compound; space group; functional; remark; net magnetisation per formula unit [μ_B]
GeSeS; Pm; r2SCAN+D4; -; 0.00
Sc3GeSe2; Immm; r2SCAN+rVV10; -; 0.00
LiP; P21/c; GGA-PBE; -; 0.00
Rh3Cu2Pd; P-62m; GGA-PBE; another spin order may be lower; 1.70
Mn2Ga2Ge; P-3m1; AM05; another spin order may be lower; 3.72
SrMo2O7; Pa-3; r²SCAN; -; 0.00
stoiberite (Cu5V2O10); -; r²SCAN; -; 1.00
antiperovskite Rb3OBr; -; r²SCAN; -; 0.00
Mg3CdS4; P-43m; r²SCAN; -; 0.00
Ni2CuSi4; R-3m; r²SCAN; -; 0.00
CaHf2O3F4; R-3m; HSE; -; 0.00
UCoAl4; P-62m; r²SCAN; -; 0.00